Ti2V3C4 [C2/m] was studied in r2SCAN, where its plasma frequency equals 3.0 eV, its Fermi velocity v_F (rms) equals 0.29 ×10⁶ m/s, its N_↑(E_F) + N_↓(E_F) equals 0.44 per eV per atom, its electron–phonon mass-enhancement parameter λ equals 0.41, its electron–phonon transport coupling constant λ_tr equals 0.43 and its phonon energy at which the cumulative transport electron-phonon coupling reaches half its total equals 34 meV.